DFT results

crystal	space group	functional	result
triclinic Cs₂TiP₄O₁₃	P-1	r2SCAN + spin-orbit coupling	valence spin splitting 0.00 meV; valence spin splitting coefficient α 0.00 eV Å; conduction spin splitting 0.00 meV; conduction spin splitting coefficient α 0.00 eV Å
MoPd5Au2	I4/mmm	r2SCAN meta-GGA	calculated band gap with spin-orbit coupling 0.00 eV
Y2Mn3RuGe4	P-4m2	r2SCAN meta-GGA	nearest neighbours (Mn–Ge) 2.46 Å; nearest neighbours (Ru–Ge) 2.46 Å; nearest neighbours (Y–Ge) 3.12 Å
triclinic C₉H₁₂Cu₂N₈O₃	P-1	r2SCAN+rVV10 shifted to the HSE06 gap	refractive index at 589 nm (at 41° from a) 1.61; refractive index at 589 nm (at 54° from c) 1.63; refractive index at 589 nm (at 50° from b) 1.91